DFT results

When W$_6$B$_4$C (Pbam) is calculated with DFT (r2SCAN), the colour CIELAB (L*) is 82, the colour CIELAB (a*) is 0.00, the colour CIELAB (b*) is 3 and the colour CIELAB (C*) is 3. When Y$_2$Cu$_2$GeSi (P$\bar{6}$m2) is calculated with DFT (r2SCAN), the colour CIELAB (L*) is 75, the colour CIELAB (a*) is 8, the colour CIELAB (b*) is 18 and the colour CIELAB (C*) is 19. When Y6P3SeS2 (C2/m) is calculated with DFT (r2SCAN), the colour CIELAB (L*) is 42, the colour CIELAB (a*) is -10, the colour CIELAB (b*) is -21 and the colour CIELAB (C*) is 24. We ran r2SCAN+U on Sr$_3$Ti$_2$NbO$_9$ (P$\bar{3}$m1) and found that its colour CIELAB (L*) is 35, its colour CIELAB (a*) is -3, its colour CIELAB (b*) is -11 and its colour CIELAB (C*) is 11. When Sr2Ni3PdAs4 (P-4m2) is calculated with DFT (r2SCAN), the colour CIELAB (L*) is 74, the colour CIELAB (a*) is 3, the colour CIELAB (b*) is 24 and the colour CIELAB (C*) is 24. We ran DFT (r2SCAN) on Zr$_2$Ta$_3$Fe (P6$_3$/mmc) and found that its colour CIELAB (L*) is 81, its colour CIELAB (a*) is -1, its colour CIELAB (b*) is 6 and its colour CIELAB (C*) is 6. When SrAu$_3$Al$_2$ (Cmcm) is calculated with DFT (r2SCAN), the colour CIELAB (L*) is 78, the colour CIELAB (a*) is -1, the colour CIELAB (b*) is 3 and the colour CIELAB (C*) is 4. We ran DFT (r2SCAN) on Ca2Ir2Si2B (C2/m) and found that its colour CIELAB (L*) is 68, its colour CIELAB (a*) is 0.00, its colour CIELAB (b*) is 1 and its colour CIELAB (C*) is 1. When YRh3In2 (P-3m1) is calculated with DFT (r2SCAN), the colour CIELAB (L*) is 75, the colour CIELAB (a*) is -2, the colour CIELAB (b*) is 2 and the colour CIELAB (C*) is 3. We ran DFT (r2SCAN) on ZrTa$_4$Ru$_5$ (P4/mmm) and found that its colour CIELAB (L*) is 77, its colour CIELAB (a*) is 0.00, its colour CIELAB (b*) is -3 and its colour CIELAB (C*) is 3. When Ti3VGa2C2 (P3m1) is calculated with DFT (r2SCAN), the colour CIELAB (L*) is 76, the colour CIELAB (a*) is -1, the colour CIELAB (b*) is 2 and the colour CIELAB (C*) is 2. When Zr$_2$FeIn (P4/mmm) is calculated with DFT (r2SCAN), the colour CIELAB (L*) is 78, the colour CIELAB (a*) is -1, the colour CIELAB (b*) is 1 and the colour CIELAB (C*) is 2.